First-principles data

HfFeAg4 [F-43m]
functional: GGA-PBEsol
bulk elastic modulus: 125 GPa

monoclinic Ga$_2$O$_3$, S-Li pair (S$_{O}$–Li$_{Ga}$)
functional: r²SCAN
metastable (2+/3+) thermodynamic transition level above the valence band edge: 0.76 eV
metastable (+/2+) thermodynamic transition level above the valence band edge: 1.73 eV
metastable (0/+) thermodynamic transition level above the valence band edge: 1.22 eV
metastable (-/0) thermodynamic transition level above the valence band edge: 1.47 eV
metastable (2-/-) thermodynamic transition level above the valence band edge: 1.79 eV

Rb2Sn3Br8 [C2/m]
functional: r2SCAN+rVV10
E(VB) − E(VB−1): 0.01 eV

CuScO2 [C2/m]
functional: GGA-PBEsol
remark: doubtful: two programs disagree under PBEsol
linear CTE α$_{avg}$ (300 K): 2.120 ×10⁻⁶ K⁻¹

A-La$_2$O$_3$, vacancy-Al pair (V$_{La}$–Al$_{La}$)
functional: HSE
remark: Al_La–v_La can rearrange into a lower defect
pairing energy for E$_F$ = E$_v$ + E$_g$/2 (positive means attraction): 0.26 eV
pairing energy for n-type limit, E$_F$ = E$_c$ (positive means attraction): -0.21 eV

WN$_2$ [P$\bar{6}$m2]
functional: r²SCAN
bulk elastic modulus: 376 GPa

PbZrO3 [Imma]
functional: r2SCAN shifted to the HSE06 gap with spin–orbit coupling
refractive index for 589 nm light polarised parallel to the a-axis: 2.50
real part of the refractive index for E ∥ b at 589 nm: 2.54
refractive index at 589 nm for light polarized along c: 2.53
experimental value: PbZrO3 (Pbam): refractive index = 2.16 (at 589 nm, least principal value), refractive index = 2.18 (at 589 nm, middle principal value)

TiMnRh$_2$ [P4/mmm], neutral Rh-on-Mn antisite defect, 32-atom supercell, referenced to the pure elements
functional: r2SCAN+rVV10
remark: doubtful: it includes the strain energy of another functional's geometry
formation enthalpy: 1.72 eV

LaCuTe2 [Pnma], (100) surface
functional: r2SCAN+rVV10
surface energy σ: 0.45 J/m2

La$_6$Bi$_3$As$_2$Se [C2/m]
functional: r2SCAN+rVV10
Drude plasma energy ħΩ_p: 2.56 eV
root mean square (RMS) electron velocity on the Fermi surface: 5.84 ×10⁵ m/s
ρ$_0$ × λ: 44.9 ×10⁻¹⁶ Ω m²
lowest free-carrier plasma energy: 2.24 eV
max. plasma freq.: 2.80 eV
figure of merit ρλ along the optimal transport axis: 38.5 ×10⁻¹⁶ Ω m²

TiAl$_{12}$ [Im$\bar{3}$]
functional: MS1
D(E) averaged from about 0.4 eV below to about 0.4 eV above E$_F$: 0.519 states/eV per atom

Br₈H₂TlU [P-1]
functional: HSE
calculated band gap: 2.65 eV

SrGe4 [R-3m]
functional: r2SCAN+rVV10
volume: 24.3 Å^3/atom

Ca$_2$Au$_2$Al$_3$ [C2/m]
functional: r²SCAN
Ca-site V$_{zz}$: -2.20 ×10²¹ V/m²
asymmetry parameter η of the Ca EFG tensor: 0.68
magnitude of C$_Q$(Ca): 2.17 MHz
frequency of the uppermost Ca NQR line: 0.443 MHz

GaPSe$_2$S$_2$ [P1]
functional: r2SCAN+rVV10 and r2SCAN
Fröhlich α (electrons): 1.02
electron polaron binding energy: 32 meV
electron polaron mass: 0.97 mₑ
⟨ħω_LO⟩: 31 meV

TaN-ended TaN(11$\bar{2}$1) (ε-TaN type)/Re(0001) interface
functional: r2SCAN+rVV10
work of separation: 3.78 J/m2
work of adhesion W$_{ad}$ (at most 2γ_metal): 3.78 J/m2
equilibrium wetting angle θ$_{eq}$: 80 degrees
equilibrium interfacial distance d$_0$: 2.05 Å

Ba$_2$Pd$_4$AuIn$_3$ [P$\bar{4}$m2]
functional: r²SCAN
reflectivity for light of wavelength 450 nm: 46 %
reflectivity for light of wavelength 550 nm: 52 %
reflectivity for light of wavelength 633 nm: 64 %
reflectivity for light of wavelength 650 nm: 63 %

Sr3Cu2Ge4 [C2/m]
functional: r²SCAN
interband contribution to ε$_2$ at 0.5 eV: 16
interband contribution to ε$_2$ at 0.75 eV: 20
interband contribution to ε$_2$ at 1 eV: 13
interband contribution to ε$_2$ at 1.25 eV: 11
interband contribution to ε$_2$ at 1.5 eV: 9.6
interband contribution to ε$_2$ at 2 eV: 13

SbAlTe3 [P21/m], (010) surface, 4.0 Å film
functional: r²SCAN
VBM depth below vacuum: 5.65 eV

ScNbCr$_4$ [F$\bar{4}$3m]
functional: r²SCAN
reflectivity for light of wavelength 450 nm: 58 %
reflectivity for light of wavelength 550 nm: 61 %
reflectivity for light of wavelength 633 nm: 61 %
reflectivity for light of wavelength 650 nm: 61 %

SrNb$_4$O$_6$(001)/TiN(100) interface
functional: r2SCAN+rVV10
work of separation: 2.54 J/m2
shortest interatomic distance across the interface: 2.11 Å
V$_{CPD}$: 0.351 eV

Ca$_3$Pd [Pnma]
functional: r²SCAN
one-dimensional r.m.s. amplitude of vibration of calcium atoms at 298 K: 0.133 Å
one-dimensional r.m.s. amplitude of vibration of palladium atoms at 298 K: 0.153 Å

BaNi$_2$As$_2$ [P$\bar{3}$m1]
functional: AM05
calculated band gap: 0.00 eV
experimental value: BaNi2As2 (phase not stated): band gap = 0 eV (a metal, no gap)

MnPd$_3$Cu$_4$ [Immm]
functional: MACE-MPA-0 (machine-learned potential)
Hill shear modulus: 50.09 GPa
Hill Young's modulus E$_H$: 134.0 GPa
Poisson's ratio (Voigt–Reuss–Hill average): 0.338
longitudinal sound speed in the polycrystalline material: 4.625 km s⁻¹
polycrystalline transverse sound velocity: 2.291 km s⁻¹
θ$_D$^el: 320.2 K